First-principles data

InGa3AlAs5 (space group Imm2, No. 44)
functional: DFT (PBEsol)
cell volume: 474.9 Å³
number of formula units Z: 2
volume per atom: 23.74 Å³

Y2TeS (space group P63/mmc, No. 194)
functional: DFT (PBEsol)
volume of the unit cell: 191.2 Å³
number of formula units Z: 2
volume per atom: 23.90 Å³

AuAlS2 (space group P3m1, No. 156)
functional: DFT (r2SCAN)
volume of the conventional unit cell (4 atoms): 72.73 Å³

PtSi (space group P213)
functional: SevenNet-l3i5 (machine-learned potential)
unit cell volume: 118.3 Å³
number of formula units Z: 4

Pb15TcO16 (space group P4mm, No. 99)
functional: r²SCAN+rVV10
conventional cell volume (32 atoms): 632.6 Å³
volume per atom: 19.77 Å³

ZrCo2Sb (space group P63/mmc, No. 194)
functional: DFT (r2SCAN)
unit cell volume: 123.8 Å³
number of atoms in the cell: 8

CuGaS2 (space group P3m1)
functional: PET-MAD-S 1.6 (machine-learned potential)
unit cell volume: 75.32 Å³
number of formula units Z: 1
volume per atom: 18.83 Å³

Sr4La4Sb3As (space group Amm2, No. 38)
functional: DFT (PBEsol)
cell volume V: 778.4 Å³
number of formula units Z: 2